{"formula": "TiSi₂O₅", "sg": "P-1, no. 2", "xc": "r2SCAN", "calculated direct band gap [eV]": 0.71}
{"formula": "RhLaO₃", "sg": "Pnma, no. 62", "xc": "revTPSS", "calculated direct band gap [eV]": 0.73, "observed": "band gap = 1.6 eV (perovskite, approximate value)"}
{"formula": "SrFeP₂O₈", "sg": "P-1, no. 2", "xc": "HSE06", "calculated direct band gap [eV]": 1.34}
{"formula": "SrAlF5", "sg": "C2/c", "xc": "HSE06", "calculated direct band gap [eV]": 9.30, "calculated Eg^SOC [eV]": 9.30}